DFT results

Task: estimate the r2SCAN+rVV10 result for P6/mmm YCu5(10-10) on I4/mmm Sr4P2O(101) (remark: this method failed a lab check: work of separation).
Answer: work of separation 1.40 J/m^2

Q: What does r²SCAN give for trigonal MgAg7Al4 in P-3m1, No. 164?
A: The unscreened free-electron (Drude) plasma energy is 7.44 eV, the lowest unscreened intraband plasma energy over electric-field directions is 7.09 eV, the lowest plasmon energy ħω_pl is 11.04 eV, the Q_LSP (−ε′/ε″) at 633 nm is 0.19, the percentage of solar radiation absorbed by an opaque slab is 30 % and the visible light transmittance of a 10 nm film is 18 %.